Compound; Symmetry; Case; Method; Remark; Surface energy [J/m2]
(011)-oriented ordered Hf0.25Ti0.75O2 surface; P2/c; -; DFT-r2SCAN; -; 1.05
(111)-oriented orthorhombic BiTaO4 surface; -; -; DFT-r2SCAN; -; 0.93
(100)-oriented K3InBr4 surface; I4/mmm; 13.1 Å film; DFT (LDA); doubtful: it includes the strain energy of another functional's geometry; 0.16
La3CSb; Cmcm; (131) surface; DFT-r2SCAN; -; 0.60
Ti3Te2O12; R-3; (20-25) surface; DFT-r2SCAN; -; 1.05
(100)-oriented Ca3LaSb3 surface; P213; -; r2SCAN+rVV10; may be polar; 0.86
(101)-oriented CaZn2Ge2 surface; I4/mmm; outermost layer half a plane of Ca, subsurface Zn; DFT-r2SCAN; -; 0.79
(010)-oriented BPS4 surface; I222; outermost layer 2 S, subsurface BP; r2SCAN+rVV10; -; 0.14
(11-20)-oriented V2CoNi2Si4 surface; P3m1; 7.5 Å film; MACE-MPA-0 (machine-learned potential); -; 1.61
(100)-oriented SrIn2I4 surface; C2/m; 18.2 Å film; HSE12; doubtful: it includes the strain energy of another functional's geometry; 0.03
(11-20)-oriented CaZnAsH surface; R-3m; 10.2 Å film; r2SCAN+SOC; doubtful: it includes the strain energy of another functional's geometry; 0.73
Ac4N3; R-3m; (01-15) surface; DFT-r2SCAN; -; 0.69
(111)-oriented ZrPtCu4 surface; F-43m; -; r2SCAN+rVV10; -; 2.23
(100)-oriented alpha-Sr2V2O7 surface; P-1; -; DFT-r2SCAN; -; 0.50
(210)-oriented ThB12 surface; Fm-3m; -; DFT-r2SCAN; -; 2.89
Mg2VO3; I4/mmm; (001) surface; DFT-r2SCAN; may be polar; 1.24
(116)-oriented LiZn3Se4 surface; I-42m; -; r2SCAN+rVV10; -; 0.39
(001)-oriented Ba2CuO4 surface; I4/mmm; 19.1 Å film; WC; doubtful; 0.41
(010)-oriented Hf2TaO2N3 surface; Cmcm; -; DFT-r2SCAN; -; 1.34
(010)-oriented Ti2VO6 surface; Pnnm; 9.9 Å film; DFT-PBEsol; -; 0.87
(001)-oriented Bi7Pt10O24 surface; P1; -; DFT-r2SCAN; -; 0.55
RhSiAsP; P21; (101) surface; DFT-r2SCAN; -; 1.41
(10-11)-oriented Li2Sn(OH)6 surface; P-31m; -; DFT-r2SCAN; perhaps lowered by a distortion; 0.18
NaHoSe2; R-3m; (10-11) surface, ending in half a plane of Na over Se; r2SCAN+rVV10; -; 0.80
(211)-oriented Fe5Si3 surface; Im-3m; outermost layer half a plane of Fe2Si2, subsurface Fe3Si; DFT-r2SCAN; -; 2.24
NaAu4F5; I4/m; (310) surface; r2SCAN+rVV10; perhaps lowered by a distortion; 0.28
(001)-oriented Sr2Pd2In3 surface; C2/m; 7.0 Å film; r2SCAN+D3(BJ)-ATM; -; 1.06
(100)-oriented Cu5Sn surface; Cmmm; 5.7 Å film; PET-OMat-S (machine-learned potential); -; 1.19
(110)-oriented Zr2PdGa surface; P4/mmm; 4.3 Å film; WC; doubtful: it includes the strain energy of another functional's geometry; 1.69
TiTaN2; P4/mmm; (100) surface, ending in half a plane of TaN over TiN; DFT-r2SCAN; -; 1.95
(10-10)-oriented Hf6NiAl2 surface; P-62m; no spin; DFT-r2SCAN; -; 2.08
YCuAu2; Pmmn; (201) surface; r2SCAN+rVV10; -; 1.26